Simulation summary

Ag3 S8 Sc3 Ti1 (R3̄m, no. 166) / r2SCAN + SOC (remark: The undoped crystal's own electrons and holes change the coefficient by 10 μV/K or more up to 10¹⁹ per cm³ at 900 K, and the second set's often at heavier doping and lower temperature too. Those values hang on the gap, and on giving electrons and holes the same relaxation time. r2SCAN usually makes a gap too narrow. HSE06 gives these bands a gap of 1.61 eV) / undoped a-axis Seebeck coefficient at 600 K: 383 μV/K / undoped a-axis Seebeck coefficient at 900 K: 301 μV/K / Seebeck coefficient along c at zero doping and T = 600 K: 735 μV/K / Seebeck coefficient along c at zero doping and T = 900 K: 546 μV/K
Ag1 Bi1 S4 Zr1 (Imma, no. 74) / HSE06 + SOC / S_undoped(900 K): 75 μV/K